monoclinic K₄NiPdSe₄ [C2/m]
functional: evGW0@PBEsol
calculated direct band gap: 1.569 eV

orthorhombic Nb₄PdAg [Cmmm]
functional: MACE-MPA-0 (machine-learned potential)
heat of formation: -0.08 eV/atom

triclinic GeSiC [P1], antimony at the germanium position (SbGe) (site 3 of 4), 1/8 substitution
functional: PET-OMat-S (machine-learned potential)
energy of substitution: 1.10 eV

monoclinic Rb₅TlI₆ [C2/m]
functional: r²SCAN+rVV10 shifted to the HSE06 gap
direct absorption onset at α = 1 μm⁻¹: 4.75 eV
calculated absorption onset relative to the band gap: 0.03 eV
direct absorption onset at α = 10 μm⁻¹: 4.89 eV
α_dir(589 nm): 0.00 per μm
ideal solar cell efficiency η (thickness L = 0.5 μm, direct absorption): 0.0 %